crystal, space group, method, remark, result
LiAgCuCl₄, Imma, r²SCAN+U, -, unit cell volume 592.5 Å³; number of formula units Z 4; volume per atom 21.16 Å³
Na2BaS2, P-3m1, GGA-PBEsol, -, unit cell volume (Z = 1) 132.5 Å³
Ni8ZnP2, P-1, r²SCAN, -, volume of the unit cell 120.2 Å³; number of atoms in the cell 11
RuCo₂NiSi₈, Cmmm, GFN1-xTB (tight binding), doubtful: it relaxed to a cell whose proportions differ from the given one's by over 8%, cell volume (Z = 2) 354.0 Å³
perovskite RbMnF3, Pm-3m, r²SCAN, -, cell volume V 75.40 Å³; number of atoms in the cell 5; volume per atom 15.08 Å³
Ta₈Ni₃Pt, P422, EAM (force field), -, conventional cell volume (Z = 1) 192.0 Å³
InGaAl₂N₄, P3m1, GGA-PBE, -, cell volume 97.58 Å³; number of formula units Z 1; volume per atom 12.20 Å³
Cu₂ZnSnSe₃S, P1, r²SCAN, -, volume of the conventional unit cell 177.9 Å³; number of formula units Z 1
Co₄NiIr₃, C2/m, r²SCAN, -, unit-cell volume 198.9 Å³; number of atoms in the cell 16
Sc₄PdAu₂Ga, R3̄m, r²SCAN, -, "unit cell volume (hexagonal axes, 24 atoms) 453.4 Å³"
ScAlO₃, C2/m, rigid-ion Morse (force field), -, conventional cell volume (Z = 4) 218.0 Å³; volume per atom 10.90 Å³
Sr2MgNbO6, C2/m, GGA-PBEsol, -, volume of the conventional unit cell 253.1 Å³; number of atoms in the cell 20
Hg₂SeTe, P3m1, WC, -, unit cell volume 127.6 Å³; number of formula units Z 1
MgCu2-type ZrFe₂, -, LAK, -, conventional cell volume (Z = 8) 387.1 Å³; volume per atom 16.13 Å³
Al5SeS4, Immm, HSE, -, volume of the conventional unit cell 352.4 Å³; number of formula units Z 2
Ti, Im-3m, optB88-vdW, -, unit-cell volume 33.99 Å³; number of atoms in the cell 2